DFT-PBEsol run on LiNO3 in R-3c finished: entropy S at T = 298.15 K = 83.85 J/(mol K); vs experiment: standard entropy = 90 J/(mol K) (298 K)
DFT-PBE run on wurtzite BAs finished: entropy S at T = 298.15 K = 32.14 J/(mol K); vs experiment: BAs (F-43m): standard entropy = 31.5 J/(mol K) (298 K)
DFT (LDA) run on AlB2-type ZrB2 in P6/mmm finished: entropy S at T = 298.15 K = 34.65 J/(mol K); vs experiment: standard entropy = 35.9 J/(mol K) (298 K)
PET-OMAD-S (machine-learned potential) run on AlB2-type TaB2 finished: entropy S at T = 298.15 K = 48.39 J/(mol K); vs experiment: standard entropy = 44.4 J/(mol K) (298 K)
PET-OMAD-S (machine-learned potential) run on BeZnS2 in P3m1 finished: entropy S at T = 298.15 K = 89.52 J/(mol K)
PET-OMAD-S (machine-learned potential) run on Mo2Nb in I4/mmm finished: entropy S at T = 298.15 K = 86.70 J/(mol K)
DFT-PBEsol run on WVSi4 in P4/mmm finished: entropy S at T = 298.15 K = 121.62 J/(mol K)
DFT-PBEsol run on NiAs-type BiPt finished: entropy S at T = 298.15 K = 96.76 J/(mol K)
DFT-PBEsol run on ZnKSb in P63/mmc finished: entropy S at T = 298.15 K = 131.31 J/(mol K)
DFT-PBEsol run on rhombohedral Al4C3 in R-3m, at 10 GPa finished: entropy S at T = 298.15 K = 81.76 J/(mol K); vs experiment: Al4C3 (trigonal, R-3m) at ambient pressure: standard entropy = 89 J/(mol K) (298.15 K)
DFT-PBEsol run on Al2SrSi2 in P-3m1 finished: entropy S at T = 298.15 K = 134.20 J/(mol K)
PET-OMAD-S (machine-learned potential) run on Mo2Ta in I4/mmm finished: entropy S at T = 298.15 K = 92.46 J/(mol K)
PET-OMAD-S (machine-learned potential) run on LaCsS2 in R-3m finished: entropy S at T = 298.15 K = 167.40 J/(mol K)
PET-OMAD-S (machine-learned potential) run on CdGeN2 in R3m finished: entropy S at T = 298.15 K = 90.20 J/(mol K)
DFT-PBE run on delafossite AlCuO2 in R-3m finished: entropy S at T = 298.15 K = 67.08 J/(mol K); vs experiment: standard entropy = 67 J/(mol K) (298 K)
DFT-PBEsol run on NiRh3 in P-6m2 finished: entropy S at T = 298.15 K = 128.32 J/(mol K)